DFT results

crystal & symmetry & functional & result \\
\hline
TlPd2S3 (thallium palladium sulfide) & R-3m & r2SCAN shifted to the HSE06 gap & index of refraction at 589 nm for light polarized perpendicular to the c-axis 5.38; refractive index for 589 nm light polarised parallel to the c-axis 4.76 \\
CsCeAuTe3 & Cmcm & r2SCAN+rVV10 shifted to the HSE06 gap & refractive index n along [100] at λ = 589 nm 3.21; refractive index for 589 nm light polarised parallel to the b-axis 2.88; refractive index for 589 nm light polarised parallel to the c-axis 2.65 \\